Simulation summary

* La₂MnGa₁₀ in I4/mmm, tetragonal: r²SCAN electrons per atom (filled shells, Ga 4s) 1.0, band centre from the Fermi level (filled shells, Ga 4s) -6.81 eV, electrons per atom (filled shells, Ga 4p) 2.1, band centre from the Fermi level (filled shells, Ga 4p) -3.67 eV
* TiAuIn in P6₃/mmc, hexagonal: r²SCAN electrons per atom (filled shells, Ti 3d) 3.0, band centre from the Fermi level (filled shells, Ti 3d) -2.04 eV, electrons per atom (filled shells, Au 5d) 9.5, band centre from the Fermi level (filled shells, Au 5d) -5.69 eV, electrons per atom (filled shells, In 5s) 1.2, band centre from the Fermi level (filled shells, In 5s) -6.58 eV